With HSE06, we obtain for Mo4Ag3 in Fmmm a unit cell volume of 450.4 Å³ and a number of formula units Z of 4.
Calculations on Hf3CN2 in P6322 with r2SCAN yield a cell volume V of 141.9 Å³ and a number of atoms in the cell of 12.
With SevenNet-0+D3(BJ) (machine-learned potential), we obtain for HfPt2S6 in P-31m (remark: doubtful: it relaxed to a cell whose proportions differ from the given one's by over 8%) a volume of the conventional unit cell of 165.2 Å³ and a number of atoms in the cell of 9.
Calculations on alpha-PbO in P4/nmm with rev-vdW-DF2 yield a unit cell volume (Z = 2) of 81.95 Å³.
Calculations on ordered PbTe0.75Se0.25 in Pm-3m, cubic with LDA yield a unit cell volume of 246.8 Å³ and a number of atoms in the cell of 8.
Calculations on SiS2 in P21/c with r2SCAN+rVV10 yield a unit cell volume (Z = 4) of 274.5 Å³.
With r2SCAN, we obtain for Co1 La8 Pt1 Rh2 in P2/m, monoclinic a cell volume of 386.4 Å³ and a number of formula units Z of 1.
With r2SCAN, we obtain for Al1 F6 Lu1 in Cmmm, orthorhombic a unit cell volume of 439.4 Å³ and a number of atoms in the cell of 32.
Calculations on Ba2BiTaO6 in R-3 with PET-OMAD-S (machine-learned potential) yield a unit cell volume (hexagonal axes, 30 atoms) of 467.1 Å³.
Calculations on Al3 Ba3 Ge2 Si1 Zn6 in C2, monoclinic with PET-OMat-S (machine-learned potential) yield a unit cell volume of 665.9 Å³ and a number of atoms in the cell of 30.
Calculations on Cs1 S1 Sc1 Te1 in Pnma, orthorhombic with r2SCAN yield a volume of the conventional unit cell (16 atoms) of 505.6 Å³.
With revPBE, we obtain for O6 Pb2 Sn1 Ti1 in Fm-3m, cubic a unit-cell volume (Z = 4) of 544.1 Å³.
With PET-MAD-S 1.6 (machine-learned potential), we obtain for Au1 C6 Cu2 Na3 in C2/m, monoclinic a cell volume V of 414.8 Å³ and a number of formula units Z of 2.
Calculations on InGa4As4Sb in Imm2 with PBEsol yield a unit cell volume of 497.5 Å³ and a number of formula units Z of 2.
With r2SCAN, we obtain for cubic antiperovskite Sr3BiN a unit-cell volume of 142.5 Å³ and a number of atoms in the cell of 5.
Calculations on Bi1 Ge1 Se3 in P-31m, trigonal with optPBE-vdW yield a volume of the unit cell of 296.0 Å³ and a number of atoms in the cell of 10.
With PBEsol, we obtain for Co1 Ga1 Ni2 Y4 in Pmm2, orthorhombic a conventional cell volume of 161.0 Å³, a number of formula units Z of 1 and a volume per atom of 20.12 Å³.
Calculations on Rh3 Si1 in I4/mcm, tetragonal with r2SCAN yield a volume of the unit cell (Z = 4) of 213.3 Å³.
Calculations on beta-copper(I) chloride with PBE yield a unit-cell volume of 81.65 Å³, a number of atoms in the cell of 4 and a volume per atom of 20.41 Å³.
Calculations on Pt2Si3 in P-4c2 with PBEsol yield a unit-cell volume of 306.0 Å³, a number of atoms in the cell of 20 and a volume per atom of 15.30 Å³.
Calculations on Zr24IrO47 in P1 with r2SCAN yield a unit-cell volume of 861.8 Å³ and a number of atoms in the cell of 72.
With PBEsol, we obtain for Mn1 Rh5 in Cmmm, orthorhombic a unit cell volume (Z = 2) of 160.2 Å³.
With r2SCAN+SOC, we obtain for Al2 Cu4 Y1 in I4/mmm, tetragonal a unit-cell volume of 206.1 Å³ and a number of atoms in the cell of 14.
Calculations on Ag4 Hf1 Te4 in I-42m, tetragonal with r2SCAN+rVV10 yield a cell volume V of 552.1 Å³ and a number of formula units Z of 2.
Calculations on Ag1 Mo3 in Immm, orthorhombic with PBEsol yield a unit cell volume (8 atoms) of 125.3 Å³ and a volume per atom of 15.66 Å³.
Calculations on O3 S3 Sc4 in P2/m, monoclinic with PBE yield a volume of the unit cell of 160.2 Å³, a number of formula units Z of 1 and a volume per atom of 16.02 Å³.
With r2SCAN, we obtain for Pd5Au in Cmmm a cell volume V of 184.8 Å³, a number of formula units Z of 2 and a volume per atom of 15.40 Å³.
With SevenNet-l3i5 (machine-learned potential), we obtain for α-diplatinum silicide (remark: doubtful) a conventional cell volume (6 atoms) of 94.65 Å³.
With HSE06, we obtain for Al1 Fe1 La2 O6 in I4/m, tetragonal (remark: not the ground state) a unit cell volume of 228.8 Å³ and a number of formula units Z of 2.
Calculations on Ag2Te2S in C2/m with r2SCAN yield a unit-cell volume of 547.2 Å³ and a number of atoms in the cell of 20.
With rigid-ion Morse (force field), we obtain for O6 Si2 Sn1 in C2, monoclinic a unit-cell volume of 266.8 Å³, a number of formula units Z of 2 and a volume per atom of 14.82 Å³.
Calculations on Ga2Te5 (digallium pentatelluride) in I4/m, tetragonal with PBEsol yield a volume of the conventional unit cell (Z = 2) of 419.1 Å³.